[r2SCAN] ordered PbZr0.5Ti0.5O3 (Cm, no. 8): maximum energy harvesting figure of merit = 84.9 GPa